| compound | space group | case | functional | thickness for OD 3 at 193 nm [nm] | optical constant n of the film at a wavelength of 193 nm | film extinction coefficient at 193 nm |
|---|---|---|---|---|---|---|
| La5AuIn2 | I4/mcm | gap: HSE06 | r2SCAN, with independent particles | 55 | 1.04 | 2.05 |